{"formula": "NiRhB", "sg": "F-43m", "xc": "r2SCAN", "mean atomic volume [A^3/atom]": 10.6}
{"formula": "K2Ag2Te3", "sg": "Cmcm, #63", "xc": "r2SCAN+rVV10", "EFG tensor eigenvalue Vzz for Ag [×10²¹ V/m²]": -3.73, "ηQ(Ag)": 0.95}